{"compound": "Tl2TeBr6", "space_group": "No. 128", "method": "vdW-DF-cx", "unit cell volume (18 atoms) [Å³]": 579.1}
{"compound": "sodium tetrachlorobismuthate", "space_group": "No. 88", "method": "DFT-r2SCAN", "unit cell volume [Å³]": 624.5, "number of formula units Z": 4}
{"compound": "La3VO7", "space_group": "No. 8", "method": "DFT-r2SCAN", "unit cell volume [Å³]": 328.0, "number of atoms in the cell": 22, "volume per atom [Å³]": 14.91}
{"compound": "SrCaAu2Ga2", "space_group": "P-3m1", "method": "DFT-HSE06", "unit cell volume [Å³]": 140.6, "number of formula units Z": 1, "volume per atom [Å³]": 23.44}
{"compound": "TaSiSb", "space_group": "No. 129", "method": "DFT-r2SCAN", "unit cell volume [Å³]": 109.1, "number of formula units Z": 2}
{"compound": "ScNi6C2TeS", "space_group": "No. 6", "method": "DFT (LDA)", "unit cell volume [Å³]": 139.3, "number of atoms in the cell": 11, "volume per atom [Å³]": 12.67}
{"compound": "Nb3Co10Al8Ge3", "space_group": "No. 115", "method": "DFT-r2SCAN", "unit cell volume [Å³]": 317.5, "number of atoms in the cell": 24, "volume per atom [Å³]": 13.23}
{"compound": "Bi2GeO5", "space_group": "No. 36", "method": "DFT-r2SCAN", "unit cell volume [Å³]": 468.8, "number of formula units Z": 4}
{"compound": "Au5In", "space_group": "P-62m", "method": "DFT-HSE06", "unit cell volume (Z = 1) [Å³]": 108.4}
{"compound": "Pt3Au", "space_group": "No. 123", "method": "PET-OMat-S (machine-learned potential)", "unit cell volume [Å³]": 64.58, "number of formula units Z": 1, "volume per atom [Å³]": 16.14}
{"compound": "PtFe", "space_group": "No. 221", "method": "DFT (LDA)", "remark": "not the ground state", "unit cell volume [Å³]": 26.48, "number of atoms in the cell": 2}
{"compound": "LiSbSe2", "space_group": "No. 8", "method": "PET-OMAD-S+D3(BJ) (machine-learned potential)", "unit cell volume (8 atoms) [Å³]": 173.6}
{"compound": "Zr6O2N", "space_group": "No. 162", "method": "DFT-r2SCAN", "unit cell volume [Å³]": 143.4, "number of formula units Z": 1}
{"compound": "CuMnOsO6", "space_group": "No. 163", "method": "r2SCAN+U", "unit cell volume [Å³]": 183.4, "number of atoms in the cell": 18}
{"compound": "ZrVO4", "space_group": "No. 88", "method": "r2SCAN+U", "unit cell volume [Å³]": 256.1, "number of formula units Z": 4, "volume per atom [Å³]": 10.67}
{"compound": "pyrochlore ytterbium pyrogermanate", "method": "DFT-r2SCAN", "unit cell volume (88 atoms) [Å³]": 953.0, "volume per atom [Å³]": 10.83}